We ran HSE06 on an O vacancy (V_O) in Ge3O4 (space group P42/mbc, tetragonal) (8g (0.33, 0.83, 0.25)) (remark: further charges may be stable) and found that its double donor level (2+/+) above Ev is 0.80 eV, its double donor level (2+/+) below Ec is 2.38 eV, its donor level (+/0) above Ev is 1.26 eV, its donor level (+/0) below Ec is 1.92 eV, its acceptor level (0/−) above Ev is 2.27 eV and its acceptor level (0/−) below Ec is 0.91 eV.

When a substitutional Sn impurity at the In site (Sn_In) in Sc3In3ZrSe8 (space group R-3m, rhombohedral) is calculated with HSE06, the donor level (+/0) above Ev is 0.28 eV and the donor level (+/0) below Ec is 0.01 eV.

We ran HSE06 on a substitutional Cl impurity at the O site (Cl_O) in ilmenite MgTiO3 (remark: further charges may be stable) and found that its donor level (+/0) above Ev is 4.21 eV and its donor level (+/0) below Ec is 1.10 eV.

We ran r2SCAN on a substitutional Zr impurity at the Al site neighboring a substitutional Zr impurity at the Al site (Zr_Al–Zr_Al) in wurtzite AlN (space group P63mc, hexagonal) and found that its double donor level (2+/+) above Ev is 2.88 eV, its donor level (+/0) above Ev is 3.45 eV, its acceptor level (0/−) above Ev is 4.23 eV and its double acceptor level (−/2−) above Ev is 4.94 eV.

We ran r²SCAN with HSE06 band edges on a H vacancy (V_H) in Na2Mg2NiH6 (space group Pnma, orthorhombic) (8d site (0.22, 0.48, 0.87)) and found that its donor level (+/0) above Ev is 0.98 eV, its donor level (+/0) below Ec is 1.62 eV, its acceptor level (0/−) above Ev is 1.63 eV and its acceptor level (0/−) below Ec is 0.97 eV.

When a substitutional N impurity at the O site (N_O) in AgInW2O8 (space group P2/c, monoclinic) (4g (0.38, 0.12, 0.9)) is calculated with DD-RSH-CAM, the transition level (+/−) above Ev is 1.66 eV and the transition level (+/−) below Ec is 3.05 eV.

When interstitial H in ZnSe2O5 (space group Pbcn) is calculated with HSE06, the transition level (+/−) above Ev is 2.76 eV and the transition level (+/−) below Ec is 1.64 eV.

We ran r²SCAN with HSE06 band edges on a H interstitial (H_i) in wittichenite (BiCu3S3) and found that its transition level (+/−) above Ev is 0.97 eV and its transition level (+/−) below Ec is 0.74 eV.

When a native O interstitial (O_i) in beta-SnB4O7 is calculated with r²SCAN with HSE06 band edges (remark: further charges may be stable), the donor level (+/0) above Ev is 0.42 eV, the donor level (+/0) below Ec is 4.37 eV, the transition level (0/2−) above Ev is 2.70 eV and the transition level (0/2−) below Ec is 2.09 eV.

We ran HSE06 on a native O interstitial (O_i) in amorphous tungsten-oxygen (25 at.% W and 75 at.% O) (mean value for the sites sampled) (remark: this method failed its lab check; a learned potential made the glass; often metastable) and found that its acceptor level (0/−) above Ev is 2.63 eV and its acceptor level (0/−) below Ec is 1.14 eV.

We ran r²SCAN+rVV10 with HSE06 band edges on a substitutional K impurity at the Ba site (K_Ba) in rock-salt BaTe (space group Fm-3m, cubic) (remark: further charges may be stable) and found that its acceptor level (0/−) above Ev is 0.20 eV and its acceptor level (0/−) below Ec is 2.10 eV.

We ran PBE0 on a H interstitial neighboring a substitutional Zn impurity at the Sn site (H_i–Zn_Sn) in tetragonal rutile SnO2 (remark: the host may rearrange around Zn_Sn–H_i(+1)) and found that its donor level (+/0) above Ev is 1.10 eV.